Zr₄MoPd₃ intermetallic (space group P4/mmm, tetragonal) was studied in DFT-r2SCAN, where its interband ε2 (0.5 eV) equals 99, its interband ε2 (0.75 eV) equals 49, its interband ε2 (1 eV) equals 37, its interband ε2 (1.25 eV) equals 28, its interband ε2 (1.5 eV) equals 24 and its interband ε2 (2 eV) equals 15.
Within PBEsol+D3(BJ), GaAl₂Sb₃ (gallium aluminum antimonide) (space group I-4m2, tetragonal) is found to have a calculated smallest direct gap of 0.685 eV.
Within PET-OMat-S (machine-learned potential), Nb₂MoWPt₂Al₁₀ (space group Fmm2, orthorhombic) (5 GPa) is found to have a volume of 15.1 Å³ per atom.
Within DFT-r2SCAN, Pd₃Pt₂Zn₃ intermetallic (space group Immm, orthorhombic) is found to have a states at Fermi level with spin-orbit coupling of 0.36 per eV per atom.
Within r²SCAN + SOC, electrons in Bi₆SeO₁₂ (space group R-3, rhombohedral) is found to have a Seebeck coefficient at 600 K (doping 1e+18 per cm³) of -662 μV/K, a Seebeck coefficient at 600 K (doping 1e+19 per cm³) of -464 μV/K, a Seebeck coefficient at 600 K (doping 1e+20 per cm³) of -266 μV/K and a Seebeck coefficient at 600 K (doping 1e+21 per cm³) of -80 μV/K.
Within DFT-HSE06, amorphous Si-Ta-O (cation ratio Si:Ta = 57:43) (remark: a learned potential made the glass) is found to have a calculated gap with tail states of 5.119 eV.
Within SOGGA, the (010) surface plane of Nb₄Ni intermetallic (space group Fmmm, orthorhombic) (8.6 Å thick film) is found to have a calculated band gap of 0.00 eV.
Within r²SCAN+rVV10, CoAl(110)/LiCl(110) (remark: this method failed a lab check: a work of adhesion's change between two substrates) is found to have a work of separation of 0.52 J/m², a work of adhesion (at most twice the metal's surface energy) of 0.52 J/m² and a contact angle of 144 degrees.
Within DFT-r2SCAN, Ruddlesden–Popper Ba₃Sn₂O₇ is found to have an electron Frohlich coupling of 1.82, an electron polaron binding of 103 meV, an electron polaron mass of 0.53 m_e and a mean longitudinal polar phonon of 55 meV.
Within DFT-r2SCAN, ScHfZn4 (space group Pmmm) is found to have a colour CIELAB (L*) of 75, a colour CIELAB (a*) of 4, a colour CIELAB (b*) of 7 and a colour CIELAB (C*) of 8.
The point defect Sᵢ in CaAl₄S₇ (calcium aluminum sulfide) (space group Pmn2₁, orthorhombic) was studied in r²SCAN with HSE06 band edges (remark: further charges may be stable), where its zero phonon line (hole capture at charge -2) equals 2.34 eV, its relaxation energy (hole capture at charge -2) equals 0.64 eV, its mean phonon energy (hole capture at charge -2) equals 28 meV, its lower bound on the Huang Rhys factor (hole capture at charge -2) equals 22.7, its classical barrier to nonradiative capture (hole capture at charge -2) equals 1.12 eV and its emission peak if radiative (hole capture at charge -2) equals 1.69 eV.
Within DFT-r2SCAN, Hf₅ZrN₄ (hafnium zirconium nitride) (space group Pmmm, orthorhombic) is found to have a shear modulus of 120 GPa and a Young's modulus of 302 GPa.
The (100) surface plane of In₂Ga₂AlSb₅ (indium gallium aluminum antimonide) (space group I-4m2, tetragonal) (4.4 Å thick film) was studied in DFT-r2SCAN, where its surface electron affinity equals 3.90 eV.
CuGaTeSe (space group I2₁2₁2₁, orthorhombic) was studied in r²SCAN+rVV10, where its elastic constant (C44) equals 40.2 GPa, its elastic constant (C55) equals 39.2 GPa and its elastic constant (C66) equals 41.3 GPa.
Within DFT-r2SCAN, La₁₂Ga₅Al intermetallic (space group Immm, orthorhombic) is found to have a nearest neighbours (Ga–Ga) of 2.58 Å, a nearest neighbours (La–Ga) of 3.10 Å and a nearest neighbours (La–Al) of 3.43 Å.
LaAg₆Al₆ intermetallic (space group Immm, orthorhombic) was studied in DFT-r2SCAN, where its elastic constant (C11) equals 139 GPa, its elastic constant (C12) equals 67.5 GPa, its elastic constant (C13) equals 67.6 GPa, its elastic constant (C22) equals 188 GPa, its elastic constant (C23) equals 46.9 GPa and its elastic constant (C33) equals 166 GPa.